Simulation summary

- LaCu₂Al₁₀ intermetallic (Fmmm, orthorhombic), (001) facet: r2SCAN γ_surf 0.97 J/m²
- (112) In₂AsP surface (P4̄m2, tetragonal): r2SCAN γ_surf 0.64 J/m²